Computed values

EuH$_2$ (space group Pnma, orthorhombic) by PBEsol -> unit cell volume (Z = 4) 148.5 Å³